Simulation summary

At the r²SCAN level, orthorhombic InAlPAs [Pmn21] shows a unit-cell volume of 193.5 Å³, a number of formula units Z of 2 and a volume per atom of 24.19 Å³.
At the SevenNet-0 (machine-learned potential) level, tetragonal SnGeO4 [P-421m] shows a unit-cell volume of 133.6 Å³, a number of formula units Z of 2 and a volume per atom of 11.13 Å³.
According to r²SCAN+U, triclinic Ag2ZnNiF6 [P-1] has a unit-cell volume (Z = 1) of 122.6 Å³.
According to PBEsol, tetragonal HfZr3Se8 [P4/mmm] has a unit-cell volume of 274.8 Å³, a number of formula units Z of 1 and a volume per atom of 22.90 Å³.